| compound | space group | functional | ε1 at 633 nm | ε2 at 633 nm |
|---|---|---|---|---|
| LaNi4Si | Cmmm | r2SCAN | -6.5 | 17 |
| Mg4Pd3Au2 | C2/m | r2SCAN | -11 | 8.8 |
| YAgGa2Al | I-4m2 | r2SCAN | -0.40 | 22 |
| tetragonal intermetallic Y2Fe | I4/mmm, tetragonal | r2SCAN+rVV10 | -2.7 | 16 |
| orthorhombic HfTaN2 (hafnium tantalum nitride) | Pbcm, orthorhombic | r2SCAN | 8.2 | 7.5 |
| tetragonal Tc5Si3 (technetium silicide) | I4/mcm, tetragonal | r2SCAN | 3.2 | 24 |
| tetragonal intermetallic CaMg2Au2 | I4/mmm, tetragonal | r2SCAN | -14 | 13 |
| tetragonal CaRh2IrC (calcium rhodium iridium carbide) | P4/mmm, tetragonal | r2SCAN | -0.05 | 25 |
| rhombohedral intermetallic Sc2CuAl3 | R-3m, rhombohedral | r2SCAN | -3.4 | 15 |
| orthorhombic intermetallic Mg3Ga8Al3 | Immm, orthorhombic | r2SCAN | -29 | 39 |
| orthorhombic intermetallic Y3Au2Zn3 | Cmcm, orthorhombic | r2SCAN | -10 | 10 |
| orthorhombic Au2CuSi (gold copper silicide) | Imm2, orthorhombic | r2SCAN | -3.3 | 24 |
| hexagonal Y3Rh9Zn3Si2 (yttrium rhodium zinc silicide) | P-62m, hexagonal | r2SCAN | -0.93 | 22 |
| TiTaCo2 | Fm-3m | r2SCAN | 10 | 18 |
| tetragonal intermetallic MgIn2Sn2 | P4/mbm, tetragonal | r2SCAN | -28 | 29 |
| orthorhombic ordered Hf0.5Ti0.5W7 | Cmmm, orthorhombic | r2SCAN | -1.9 | 25 |